Simulation summary

- α-gallium germanium telluride: r2SCAN+D4 cell volume V (hexagonal axes) 507.8 Å³, number of formula units Z 6, volume per atom 28.21 Å³
- trigonal CoFeGa [P3m1]: PBEsol cell volume V (6 atoms) 67.49 Å³
- monoclinic ClN3Sr [P2_1/m]: PET-MAD-S 1.6+D3(BJ) (machine-learned potential) cell volume V 167.1 Å³, number of formula units Z 2, volume per atom 16.71 Å³
- HfSi3C2Ge2 [P3m1]: PBE cell volume V (8 atoms) 121.8 Å³
- monoclinic SbSe3Te [P2_1/m]: PET-OMat-S (machine-learned potential) (remark: doubtful: it relaxed to a cell whose proportions differ from the given one's by over 8%) cell volume V 318.8 Å³, number of formula units Z 2
- orthorhombic K2Si4O9 (potassium tetrasilicate) [P2_12_12_1]: r2SCAN cell volume V 812.4 Å³, number of atoms in the cell 60
- laffittite (AgAsHgS3): PBE cell volume V 567.4 Å³, number of atoms in the cell 24, volume per atom 23.64 Å³
- orthorhombic SiSn [Pmm2]: GFN1-xTB (tight binding) cell volume V 325.8 Å³, number of formula units Z 6
- orthorhombic MgV2O6 (magnesium metavanadate) [Cmce]: r2SCAN+rVV10 cell volume V 455.4 Å³, number of atoms in the cell 36
- MgTiN2 [R-3m]: r2SCAN cell volume V (hexagonal axes, Z = 3) 117.2 Å³
- hexagonal AlTe (aluminum monotelluride) [P6_3/mmc]: r2SCAN+rVV10 cell volume V (8 atoms) 251.4 Å³
- MnCr2O4 [F-43m]: PET-OMat-S (machine-learned potential) cell volume V (Z = 8) 637.6 Å³
- AgZnGe [F-43m]: r2SCAN+SOC cell volume V (Z = 4) 225.2 Å³
- tetragonal CoGeNi2 [P4/mmm]: LDA cell volume V (4 atoms) 42.21 Å³
- rock salt yttrium nitride [Fm-3m]: PET-OMAD-S (machine-learned potential) cell volume V (Z = 4) 114.4 Å³
- trigonal ClCr2N [P3m1]: PET-OMat-S (machine-learned potential) cell volume V (4 atoms) 56.39 Å³
- orthorhombic S3Te4Zn7 [Imm2]: r2SCAN cell volume V (28 atoms) 684.1 Å³
- monoclinic Hf2O8RuTi [C2/m]: PET-OMat-S (machine-learned potential) cell volume V (24 atoms) 282.8 Å³, volume per atom 11.78 Å³
- cubic Hg3PbTe4 [P-43m]: HSE06 cell volume V (8 atoms) 308.5 Å³, volume per atom 38.56 Å³
- trigonal OSn2 [P-3m1]: PBE cell volume V 59.57 Å³, number of atoms in the cell 3
- monoclinic BaO3Pd [C2/m]: vdW-DF-cx cell volume V (20 atoms) 295.2 Å³, volume per atom 14.76 Å³
- CeSF [P63/mmc]: MS1 cell volume V 113.2 Å³, number of atoms in the cell 6
- rhombohedral NPThZn [R-3m]: r2SCAN+rVV10 cell volume V (hexagonal axes) 433.0 Å³, number of formula units Z 6
- Hg4ZnS5 [R3m]: r2SCAN+rVV10 cell volume V (hexagonal axes) 728.1 Å³, number of formula units Z 3